F6 Hg1 Na1 Rh1 (#163)
functional: r²SCAN
unit-cell volume (18 atoms): 249.1 Å³
volume per atom: 13.84 Å³

wolframite InTaO4 (#13)
functional: r²SCAN
cell volume V: 145.3 Å³
number of atoms in the cell: 12

Ag5 Au1 Zn4 (#12)
functional: r²SCAN
conventional cell volume: 333.4 Å³
number of formula units Z: 2

Ba1 Ge3 Mg4 (#123)
functional: LDA
volume of the conventional unit cell (Z = 1): 178.9 Å³

Ge1 Li2 S3 (#44)
functional: PET-MAD-S 1.6 (machine-learned potential)
unit cell volume: 242.5 Å³
number of formula units Z: 2

O5 Ta2 (#59)
functional: PET-MAD-S 1.6 (machine-learned potential)
conventional cell volume: 193.3 Å³
number of formula units Z: 2

Ca2 Ga2 O5 (#46)
functional: TM
remark: doubtful: the cell isn't fully relaxed
unit-cell volume: 440.8 Å³
number of atoms in the cell: 36

In1 N3 Sc2 (#164)
functional: LDA
volume of the conventional unit cell: 67.88 Å³
number of formula units Z: 1
volume per atom: 11.31 Å³

KLiN2 (P42/mmc)
functional: GGA-PBE
conventional cell volume (8 atoms): 134.6 Å³

Nb8 Pb1 (#139)
functional: r2SCAN+SOC
unit cell volume: 337.1 Å³
number of formula units Z: 2

Hf1 N1 Sc1 (#187)
functional: r2SCAN+D3(BJ)-ATM
unit cell volume (Z = 2): 91.76 Å³

Co2 Fe6 N1 (#139)
functional: r²SCAN
unit cell volume: 201.6 Å³
number of atoms in the cell: 18

CdZnGeS4 (Imma)
functional: RPBE+D3
unit cell volume (Z = 4): 573.2 Å³

Mn1 O7 Ru1 S1 (#147)
functional: r2SCAN+U+rVV10
cell volume: 218.8 Å³
number of formula units Z: 2
volume per atom: 10.94 Å³

Ag3 As2 Cs3 (#166)
functional: r²SCAN
unit-cell volume (hexagonal axes): 801.2 Å³
number of atoms in the cell: 24

Co1 Fe3 Mg2 Sc6 (#107)
functional: r²SCAN
remark: doubtful: the cells may be in different spin or electronic states, so their differences needn't come from the stated change
unit cell volume: 427.5 Å³
number of atoms in the cell: 24
volume per atom: 17.81 Å³